Calculated properties

* interface between AgMg (110) and Al-terminated γ-LiAlO2-structured LiAlO2 (101): r2SCAN+rVV10 (remark: this method failed a lab check: a work of adhesion's change between two substrates) work of interfacial separation per unit area 1.75 J/m2, W_ad (capped at 2γ_metal) 1.75 J/m2, contact angle θ 53 degrees
* GaCa11P9 [#45]: DFT (r2SCAN) electron mass parallel to the b-axis 1.0 m_e, m_e* along c 1.9 m_e, electron effective mass along [100] 19 m_e
* HgZnSSe [Pm], neutral Se-on-S antisite (next to 1 Hg and 3 Zn), 32-atom cell, from the pure elements: DFT (PBEsol) E_form 0.1 eV
* AlCa2GeP [#11]: hybrid DFT (HSE06) calculated band-gap energy 0.4 eV
* Li4RuPdGa2 [P-4m2]: DFT (r2SCAN) 4d-projected local density of states at the Fermi level per eV per ruthenium atom 0.83, 4d-projected local density of states at the Fermi level per eV per palladium atom 0.15, 4s-projected local density of states at the Fermi level per eV per gallium atom 0.044, 4p-projected local density of states at the Fermi level per eV per gallium atom 0.47
* TiGa10Sr3O20 [#12]: r2SCAN+SOC spin splitting ΔE_VB 0.00 meV, valence-band spin-splitting coefficient α 0.00 eV Å, conduction-band spin splitting 0.00 meV, linear spin-splitting coefficient of the conduction band 0.00 eV Å
* NiPdGe [#129], uniaxially strained by +0.5% along [110]: DFT (r2SCAN) mean transverse normal strain -0.138 %
* PtCo2Rb2Te6 [#162]: DFT (r2SCAN) ε_elec from r2SCAN 12.69
* Bi2Co2NbSc(001) surface [#31], Co termination above NbBi and, on the other side, Co termination above ScBi: DFT (r2SCAN) average surface formation energy 1.69 J/m2, directionally averaged mean tensile surface stress f 0.7 N/m
* InLaO [#129]: hybrid DFT (HSE06) calculated band-gap energy 0.0 eV
* SrPbNb2O8 [C2/m]: HSE06+BSE electron–hole binding energy of the lowest direct excitonic state 1.255 eV, lowest bright exciton energy 3.527 eV, index of refraction n at a wavelength of 589 nm accounting for electron-hole attraction 1.983
* Al6PdSc2 [#164]: DFT (r2SCAN) avg. Bader charge (Sc) 1.45 e, avg. Bader charge (Pd) -3.03 e, avg. Bader charge (Al) 0.02 e
* 1T-vanadium diselenide [#164], uniaxially strained by -2% along [0001]: r2SCAN+D3(BJ) minimum optical phonon frequency ω_min at the Γ point (imaginary modes negative) 126.2 cm^-1
* Zr4Y3 [#176]: DFT (r2SCAN) formation energy 0.1 eV atom⁻¹
* FeOCl-type titanium nitride bromide, bromine vacancy: DD-RSH-CAM (remark: further charges may be stable) (+1/0) CTL above the VBM 2.18 eV, (+1/0) CTL below the CBM 0.01 eV
* Mn2Si [I4/mmm]: DFT (r2SCAN) 3d-projected local density of states at the Fermi level per eV per manganese atom 0.39, 3p-projected local density of states at the Fermi level per eV per silicon atom 0.045
* CdNaCl3 [#221]: GW (G0W0@PBE) calculated band-gap energy 3.8 eV
* InZn2Ca3 [#123]: DFT (r2SCAN) mean Bader atomic volume of calcium 15.5 Å^3, mean Bader atomic volume of zinc 33.6 Å^3, mean Bader atomic volume of indium 40.4 Å^3
* dicalcium magnesium disilicate (Ca2MgSi2O7) [#113]: DFT (LDA) formation energy -3.3 eV atom⁻¹ [observed: formation enthalpy -3876.9 kJ/mol (298 K)]
* ZnHfN2 [P3m1], (11-20) surface, ending in ZnHfN2 over ZnHfN2: DFT (r2SCAN) displacement of surface zinc atoms away from the middle of the slab 0.17 Å, displacement of surface hafnium atoms away from the middle of the slab -0.19 Å
* Pt3S3TeSe2 [Cm]: HSE06+D3(BJ) calculated band-gap energy 0.0 eV
* CdNiPtTi [#119]: DFT (PBEsol) DOS near E_F (about ±0.2 eV) 0.761 states/eV per atom, mean Fermi velocity ⟨v_F⟩ 1.548 10⁵ m/s
* rock-salt RbCl [Fm-3m]: r2SCAN+rVV10 and r2SCAN wavenumber of the most intense infrared band 127 cm^-1, intensity of the strongest IR band 153 km/mol, total IR intensity 153 km/mol, highest polar LO phonon frequency 179 cm^-1 [observed: zone-centre LO phonon 176 cm⁻¹ (NaCl structure, 300 K, inelastic neutron scattering)]
* trimanganese silicide (Mn3Si) [#225]: revPBE+D3 a 5.551 Å [observed: a = 5.72 Å (D0_3)]